r2SCAN+rVV10 gives a film of ZrSiO<sub>4</sub>(100) on PbTi<sub>3</sub>O<sub>7</sub>(001) an ideal work of separation (W<sub>sep</sub>) of 0.684 J/m^2, a closest atomic contact across the interface of 2.06 Å and an interface dipole (ID) of 1.68 eV.

r2SCAN predicts that U2Ru3Be (R-3m) has a m(U) of 1.29 μ_B and a m(Ru) of -0.25 μ_B.

r2SCAN gives BaInAlF<sub>6</sub> (P3m1, no. 156) a n(Ba 5p) per atom summed over filled states of 5.9, a mean energy of the filled barium 5p states measured from the valence band edge of -11.85 eV, a n(In 5s) per atom summed over filled states of 1.8, a mean energy of the filled indium 5s states measured from the valence band edge of -1.23 eV, a n(In 5p) per atom summed over filled states of 0.5 and a mean energy of the filled indium 5p states measured from the valence band edge of -4.80 eV.

r2SCAN gives La<sub>2</sub>MgPt<sub>2</sub>Zn<sub>3</sub> (Cm, no. 8) a CIELAB lightness L* of 79, a color coordinate a* of 0.00, a CIE b* of 0.00 and a C* value in CIELAB color space of 1.

r2SCAN predicts that a neutral vacancy on the Bi sublattice (VBi) in Bi<sub>2</sub>W<sub>2</sub>O<sub>9</sub> (Pbcn, no. 60) (Bi-rich) has an unrelaxed formation energy E<sub>f</sub> of 9.00 eV and a change in net magnetic moment of 1 μ_B.

r2SCAN shifted to the HSE06 gap gives LiCa<sub>2</sub>NSe (P4/mmm, no. 123) a long-wavelength refractive index of 2.32, a clamped-ion dielectric permittivity ε(∞) of 5.36, a refractive index at 589 nm of 2.49, an optical birefringence (λ → ∞) of 0.170, a birefringence at a wavelength of 589 nm of 0.240 and a direct absorption edge (α = 1 μm⁻¹) of 1.92 eV.

r2SCAN gives K<sub>2</sub>LiZnF<sub>6</sub> (Fm-3m, no. 225) a CIELAB lightness L* of 24, a color coordinate a* of -19, a CIE b* of -16 and a C* value in CIELAB color space of 25.

r2SCAN predicts that CaTeO3 (P21) (remark: signs depend on the cell's orientation) has a piezoelectric matrix element d<sub>14</sub> (strain-charge form) of -0.8 pC/N, a piezoelectric matrix element d<sub>16</sub> (strain-charge form) of -9.7 pC/N, a piezoelectric matrix element d<sub>21</sub> (strain-charge form) of -3.5 pC/N, a piezoelectric matrix element d<sub>22</sub> (strain-charge form) of 1.7 pC/N, a piezoelectric matrix element d<sub>23</sub> (strain-charge form) of 1.6 pC/N and a piezoelectric matrix element d<sub>25</sub> (strain-charge form) of 2.1 pC/N.

HSE06 predicts that K3UI2Br6 (C2/m) has a magnitude of the largest U magnetic moment within atomic spheres of 1.20 μ_B.

r2SCAN+rVV10 with HSE06 band edges predicts that a vacancy on the Ga sublattice (VGa) in K<sub>6</sub>Na<sub>3</sub>GaSb<sub>4</sub> (P6<sub>3</sub>/mmc, no. 194) (in the growth that favours it most) (remark: further charges may be stable) has a formation energy in the -3 charge state with the Fermi level at the valence band maximum of 5.41 eV.

SevenNet-0 (machine-learned potential) predicts that Tl<sub>2</sub>TeO<sub>4</sub> (I4/mmm, no. 139) (remark: doubtful: it relaxed to a cell whose proportions differ from the given one's by over 8%) has a lowest optical phonon frequency at Γ (imaginary shown as negative) of 28.94 1/cm.

r2SCAN+rVV10 with HSE06 band edges gives a film of K<sub>2</sub>PdCl<sub>4</sub>(100) on BaCu<sub>2</sub>S<sub>2</sub>(101) a valence band offset (K<sub>2</sub>PdCl<sub>4</sub> relative to BaCu<sub>2</sub>S<sub>2</sub>) of -1.55 eV and a conduction band offset (K<sub>2</sub>PdCl<sub>4</sub> relative to BaCu<sub>2</sub>S<sub>2</sub>) of -0.53 eV.

r2SCAN shifted to the HSE06 gap predicts that PrZn<sub>2</sub>PN<sub>4</sub> (I-42m, no. 121) (remark: 4f levels left out) has a direct absorption edge (α = 1 μm⁻¹) of 3.88 eV, a calculated absorption onset relative to the band gap of 0.44 eV, a direct absorption edge (α = 10 μm⁻¹) of 4.19 eV, a direct contribution to the absorption coefficient at 589 nm of 0.00 per μm and a limiting efficiency of a 0.5-micrometre-thick solar cell based on the direct absorption spectrum of 0.2 %.

r2SCAN gives Y<sub>10</sub>Ge<sub>3</sub>Bi<sub>3</sub> (P-62m, no. 189) an interband imaginary permittivity ε″ at 0.5 eV of 33, an interband imaginary permittivity ε″ at 0.75 eV of 22, an interband imaginary permittivity ε″ at 1 eV of 14, an interband imaginary permittivity ε″ at 1.25 eV of 10, an interband imaginary permittivity ε″ at 1.5 eV of 15 and an interband imaginary permittivity ε″ at 2 eV of 17.

SevenNet-0 (machine-learned potential) predicts that Be<sub>2</sub>ZnSe<sub>2</sub>Te (I-4m2, no. 119) has a bulk modulus K of 68 GPa.

r2SCAN gives La5AgTi2O7S5 (Pnma) a n(Ag 4d) per atom summed over filled states of 9.8, a mean energy of the filled silver 4d states measured from the valence band edge of -3.24 eV, a n(La 5d) per atom summed over filled states of 1.4, a mean energy of the filled lanthanum 5d states measured from the valence band edge of -3.12 eV, a n(La 4f) per atom summed over filled states of 0.2 and a mean energy of the filled lanthanum 4f states measured from the valence band edge of -2.12 eV.

PBEsol predicts that Co<sub>2</sub>Cu<sub>3</sub>In<sub>5</sub> (P3m1, no. 156) has a total magnetic moment per atom of 0.17 μB/atom.

r2SCAN+rVV10 gives Ac2HgO2 (I4/mmm) a reflectivity at 450 nm of 19 %, a reflectivity at 550 nm of 13 %, a reflectivity at 633 nm of 29 % and a reflectivity at 650 nm of 45 %.

r2SCAN+U gives the (01-15) surface of 3R-AgFeO<sub>2</sub> (half a layer of Ag termination above O) a calculated E<sub>g</sub>,surf of 1.24 eV.

LDA gives LiScTe<sub>2</sub> (P-3m1, no. 164) (remark: doubtful: the gap is so narrow that the bands may be inverted) a directionally averaged hole effective mass (harmonic mean) of 0.239 m_0.

r2SCAN predicts that Pt-site Al (AlPt) in Y<sub>5</sub>Pt<sub>2</sub>Ag (Fmmm, no. 69) (1 in 8) has a N(E) within ~0.4 eV of E<sub>F</sub> of 0.995 states/eV per atom.

r2SCAN predicts that KB<sub>3</sub>S<sub>5</sub> (P1, no. 1) (-2.4% uniaxial strain along [010]) has a calculated E<sub>g</sub> (direct) of 2.873 eV.

r2SCAN gives Sc2InB3 (R-3m) a cell volume per atom of 13.9 A^3/atom.

r2SCAN gives Zn<sub>4</sub>GaAl<sub>7</sub> (P-3m1, no. 164) a n(Al 3p) per atom summed over filled states of 2.4 and a DOS-weighted average of E − E<sub>F</sub> over occupied Al 3p states of -4.60 eV.